Computed values

fluorite-type LaH2 (Fm-3m) by r2SCAN meta-GGA -> cell volume (12 atoms) 182.0 Å³
ZnSnBi2 (I-42d) by r2SCAN meta-GGA -> cell volume 555.2 Å³, number of atoms in the cell 16
BaCu2InSe3S (No. 8) by MACE-MPA-0 (machine-learned potential) -> cell volume (16 atoms) 409.6 Å³
intermetallic Mn2ZnGa (No. 123) by r2SCAN meta-GGA -> cell volume (4 atoms) 56.96 Å³, volume per atom 14.24 Å³
Co3NiSi4 (R3) by MACE-MPA-0 (machine-learned potential) -> cell volume (hexagonal axes) 259.6 Å³, number of formula units Z 3
titanium molybdenum antimonide (TiMoSb4) (No. 8) by r2SCAN meta-GGA -> cell volume (Z = 2) 264.4 Å³
Ta2Ir5RuGe4 (I4/mmm) by PET-MAD-S 1.6 (machine-learned potential) -> cell volume 351.8 Å³, number of formula units Z 2
Bi3O4 (Fm-3m) by r2SCAN+rVV10 -> cell volume 1142 Å³, number of atoms in the cell 56
hafnium zinc silicide (Hf2Zn3Si) (No. 69) by DFT (PBEsol) -> cell volume (48 atoms) 759.3 Å³
InPS2Se2 (No. 1) by B1WC -> cell volume 153.2 Å³, number of atoms in the cell 6
sodium copper carbide (NaCuC2) (No. 123) by DFT-LDA -> cell volume 64.86 Å³, number of formula units Z 1
indium aluminum phosphide (InAlP2) (No. 160) by HSE06 hybrid DFT -> cell volume (hexagonal axes) 552.3 Å³, number of formula units Z 6
cobalt nickel silicide (CoNi2Si6) (No. 71) by r2SCAN meta-GGA -> cell volume 228.6 Å³, number of formula units Z 2, volume per atom 12.70 Å³
C15 HfW2 (Fd-3m) by r2SCAN meta-GGA -> cell volume 436.7 Å³, number of atoms in the cell 24
C4H9PO4S (No. 7) by r2SCAN+D3(BJ) -> cell volume (Z = 2) 403.7 Å³
barium lead tin oxide (Ba3PbSn4O12) (No. 99) by r2SCAN meta-GGA -> cell volume (Z = 1) 280.4 Å³, volume per atom 14.02 Å³